crystal; space group; theory; remark; maximum zone-center phonon frequency (no LO-TO splitting) [cm-1]
Y4Ti3GeO14; #166; DFT-r2SCAN; without LO-TO splitting; 781
KBa2BiO5; Immm; DFT-PBEsol; without LO-TO splitting; 545